Computed values

a dielectric-dependent hybrid+SOC gives BaTiO3/KTaO3 on Sr0.5Pb0.5Zr0.25Sn0.75O3(001) (remark: this method failed a lab check: barrier for electrons) an electron barrier from BaTiO3 into KTaO3 of 0.240 eV.
DFT (r2SCAN) predicts that Nb2Au [Fmmm] has an Au–Au nearest-neighbor distance of 2.80 angstrom and a Nb–Nb nearest-neighbor distance of 2.80 angstrom.